Within r2SCAN+rVV10, SbAsTe2I2 (P3m1) is found to have a cell volume of 204.1 Å³, a number of atoms in the cell of 6 and a volume per atom of 34.02 Å³.
Within r²SCAN, Pb2Si3Ge5 (Imm2) is found to have a cell volume of 496.4 Å³ and a number of formula units Z of 2.
Within HSE06, Sr2ZrTaO6 (Fm-3m) is found to have a cell volume (40 atoms) of 543.7 Å³.
Within r2SCAN+D3(BJ), PtS2 (P63/mmc) is found to have a cell volume of 109.5 Å³ and a number of formula units Z of 2.
Within PBEsol, Pb3CaTe4 (Cmmm) is found to have a cell volume (16 atoms) of 528.9 Å³.
CaTi2Te5 (P4/mmm) was studied in r²SCAN, where its cell volume (8 atoms) equals 233.1 Å³.
Within r2SCAN+D3(BJ), beta-zirconium nitride chloride is found to have a cell volume (hexagonal axes) of 310.0 Å³, a number of formula units Z of 6 and a volume per atom of 17.22 Å³.
MgNi3F8 (R-3m) was studied in r2SCAN+rVV10, where its cell volume (hexagonal axes) equals 396.7 Å³, its number of formula units Z equals 3 and its volume per atom equals 11.02 Å³.